DFT results

PBEsol+DMFT gives tetragonal CoMgGe [P4/nmm, No. 129] a Sommerfeld coefficient of 5.070 mJ/(mol K²).

PBEsol+DMFT gives cubic NiSbTe [P213, No. 198] a Sommerfeld coefficient of 4.203 mJ/(mol K²).

PBEsol+DMFT gives PdAu2 [C2/m] (-3.6% uniaxial strain along [010]) a Sommerfeld coefficient of 1.950 mJ/(mol K²).

PBEsol+DMFT predicts that Co3PdNi2 [P-6m2] has a Sommerfeld coefficient of 157.92 mJ/(mol K²).